Formula	Space group	Method	Remark	Result	experimental value
cubic silicon dicarbodiimide	Pn-3m	HSE06 hybrid DFT	-	calculated minimum direct band gap 5.57 eV	-
triclinic S4Br2O15	P1	r2SCAN+rVV10	-	calculated minimum direct band gap 2.91 eV	-
cubic pyrochlore yttrium digermanate	-	HSE06 hybrid DFT	-	calculated minimum direct band gap 5.31 eV	-
t-zirconium oxide	-	HSE06 hybrid DFT	-	calculated minimum direct band gap 5.80 eV; calculated E_gap with SO coupling 5.71 eV	band gap = 5.8 eV (tetragonal); ZrO2 (tetragonal, P42/nmc): smallest direct gap = 5.87 eV (film, nanostructure, 5 nm layers in Al2O3 nanolaminate, Al2O3 absorption subtracted, optical transmission and reflection)
triclinic ordered Sr0.5Ca0.5AlSiN3	P1	HSE06 hybrid DFT	-	calculated minimum direct band gap 4.63 eV; calculated E_gap with SO coupling 4.63 eV	-
monoclinic SnCeRb2Se4	P2/m	HSE06 hybrid DFT	-	calculated minimum direct band gap 0.80 eV; calculated E_gap with SO coupling 0.74 eV; calculated SOC-corrected minimum direct gap 0.74 eV	-
Rb3HoY2Se6	C2/m	r2SCAN+rVV10	4f levels left out	calculated minimum direct band gap 2.75 eV	-
trigonal lead disulfide	P-3m1	HSE06+D3	-	calculated minimum direct band gap 1.01 eV; calculated E_gap with SO coupling 0.87 eV; density 6.58 g/cm3; formation energy with respect to competing phases 392 meV atom⁻¹	-
Ba2InAsSe5	Cmc21	r2SCAN+rVV10	-	calculated minimum direct band gap 1.61 eV	-
trigonal SrAs2O6	P-31m	SCAN	-	calculated minimum direct band gap 4.54 eV	-
trigonal FeMnLiF6	P321	r2SCAN+U	-	calculated minimum direct band gap 1.99 eV	-
Cs3MnO3	P-1	r2SCAN+U	-	calculated minimum direct band gap 2.14 eV	-
orthorhombic GeV4Se8	Imm2	HSE06 hybrid DFT	-	calculated minimum direct band gap 0.22 eV	-
KNpSnBr6	P-31c	HSE06 hybrid DFT	-	calculated minimum direct band gap 3.73 eV	-
tetragonal LiCmCl4	I41/a	HSE06 hybrid DFT	-	calculated minimum direct band gap 5.87 eV; calculated E_gap with SO coupling 5.39 eV	-
NaHoTe2	R-3m	HSE06 hybrid DFT	4f levels left out	calculated minimum direct band gap 3.03 eV	-